formula	symmetry	system	experimental value	method	remark	result
Ni₂Sr₃O₆	#139	-	-	r2SCAN+U	-	energy of formation -2.15 eV/atom
type-I clathrate elemental silicon (211)	-	half a plane of Si termination above half a plane of Si, half a plane of Si and Si	Si (Fd-3m): surface energy = 1.24 J/m²	r²SCAN	-	surface energy 1.18 J/m2
Ba₅Te₃I₃	#12	-	-	r²SCAN	-	volume 47.0 Å³/atom
B2 ZnEr	-	-	-	r²SCAN	-	electrons per atom (filled shells, Er 5d) 2.6; band centre from the Fermi level (filled shells, Er 5d) -1.92 eV; electrons per atom (filled shells, Zn 3d) 9.9; band centre from the Fermi level (filled shells, Zn 3d) -7.27 eV
La6Cu2C	P21/c	neutral Cu vacancy, Cu-rich	-	r²SCAN	-	unrelaxed formation energy 0.75 eV
VBiCa₂O₆	#36	Sn(Bi), at the chemical potential limit most favorable to the defect	-	r2SCAN with HSE06 band edges	-	formation energy with Fermi level at valence band top (charge +1) -0.74 eV; formation energy with Fermi level at valence band top (charge 0) 1.32 eV; formation energy with Fermi level at valence band top (charge -1) 3.55 eV
Zn₆CuCa	#123	-	-	r²SCAN	-	width of hyperbolic range 0.00 eV; mean interband ε2 from 800 to 2500 nm 51
Ga₂Sr₃Sb₄	#15	-	-	r2SCAN+rVV10	without LO-TO splitting	top optical phonon 202 cm-1
Cs2LiLa(BO3)2	Pbcm	-	-	r²SCAN	-	highest phonon frequency 1350 cm-1; highest longitudinal phonon frequency at gamma 1350 cm-1; mean phonon frequency 425 cm-1; Debye temperature of the mean phonon frequency 815 K; widest phonon gap 270 cm-1; zero point energy 79.0 meV/atom
Al₂Y₂Ge₂C	#139	-	-	r²SCAN	-	colour CIELAB (L*) 78; colour CIELAB (a*) -1; colour CIELAB (b*) 8; colour CIELAB (C*) 8
BaSi₂O₂N₂	#14	-	-	an estimate of Ce³⁺'s light (r2SCAN+U ΔSCF and a learned potential's force constants, scaled to measurement)	-	estimated energy of Ce³⁺'s 5d-4f emission 3.35 eV
CuGa₀.₇₅B₀.₂₅S₂	#122	random solid solution	-	HSE	-	calculated band gap with spin-orbit coupling 2.51 eV